Calculated properties

r2SCAN run on rhombohedral CNi3 finished: conventional cell volume (hexagonal axes) = 230.0 Å³, number of atoms in the cell = 24
AM05 run on CdMg3Te4 [Pmm2] finished: conventional cell volume = 275.7 Å³, number of atoms in the cell = 8
LDA run on MoO8V3 [No. 71] (remark: doubtful) finished: conventional cell volume (24 atoms) = 232.5 Å³, volume per atom = 9.688 Å³
r2SCAN+U run on F5Mn4N [No. 5] finished: conventional cell volume = 261.6 Å³, number of atoms in the cell = 20
HSE06 run on Al9MoNb2 [No. 69] finished: conventional cell volume (Z = 4) = 739.5 Å³
PBE run on BaS3Ti [No. 38] finished: conventional cell volume = 229.8 Å³, number of atoms in the cell = 10
PBE run on α-PbO2-type F2Mg finished: conventional cell volume = 133.6 Å³, number of atoms in the cell = 12
r2SCAN run on NiRh2 [No. 71] finished: conventional cell volume (6 atoms) = 77.10 Å³, volume per atom = 12.85 Å³
r2SCAN run on CoFePt2 [No. 216] finished: conventional cell volume (16 atoms) = 224.0 Å³
MACE-MPA-0 (machine-learned potential) run on diamond-cubic Ge [No. 227] finished: conventional cell volume = 187.1 Å³, number of atoms in the cell = 8, volume per atom = 23.38 Å³
r2SCAN run on NaLiLaYTe4 [P2/m] finished: conventional cell volume (8 atoms) = 254.9 Å³
r2SCAN run on Sr2TaSbO6 [I4/m] finished: conventional cell volume = 287.2 Å³, number of formula units Z = 2